Within r²SCAN+rVV10, SnTl2GeI6 [P4mm] is found to have a principal EFG component Vzz at the Tl site of 2.59 ×10²¹ V/m², a (Vxx − Vyy)/Vzz at the Tl site of 0.24, a principal EFG component Vzz at the Sn site of -3.34 ×10²¹ V/m², a (Vxx − Vyy)/Vzz at the Sn site of 0.00, a principal EFG component Vzz at the Ge site of -5.29 ×10²¹ V/m² and a (Vxx − Vyy)/Vzz at the Ge site of 0.00.
a (100)-oriented SnSr4Se5 surface [I4] (top layer SnSe, then SrSe, from the bulk band edges) was studied in HSE06, where its surface ionization potential (IP) equals 4.90 eV.
Within r2SCAN, GaScGe [Cmmm] is found to have a Sc 3d orbital occupancy per atom of 2.0, a scandium 3d band centre (filled states only, Fermi level at zero) of -2.13 eV, a Ga 4s orbital occupancy per atom of 1.2, a gallium 4s band centre (filled states only, Fermi level at zero) of -6.21 eV, a Ga 4p orbital occupancy per atom of 2.0 and a gallium 4p band centre (filled states only, Fermi level at zero) of -3.74 eV.
Sn2Ga5 [C2/m] was studied in r2SCAN, where its product of resistivity and electron mean free path along the least favourable axis equals 23.9 ×10⁻¹⁶ Ω m².
Within r2SCAN, AuHfTi [P-3m1] is found to have a heat of formation of -0.19 eV atom⁻¹.
Within r2SCAN, IrCdSr3O6 [R-3c] is found to have a convex hull distance ΔE_hull of 0.0 meV/atom, a cohesion energy of 5.00 eV atom⁻¹, a theoretical density of 7.04 g/cm³ and a formation enthalpy with spin-orbit coupling of -2.228 eV atom⁻¹.
Within r2SCAN, a (221)-oriented GaNi3 surface [Pm-3m] is found to have a work function φ of 4.57 eV.
Within r²SCAN+rVV10, Sc4C2F3 [P-3m1] is found to have a Sc 3d orbital occupancy per atom of 1.6, a scandium 3d band centre (filled states only, Fermi level at zero) of -3.76 eV, a C 2p orbital occupancy per atom of 3.5, a carbon 2p band centre (filled states only, Fermi level at zero) of -2.94 eV, a F 2p orbital occupancy per atom of 5.6 and a fluorine 2p band centre (filled states only, Fermi level at zero) of -8.23 eV.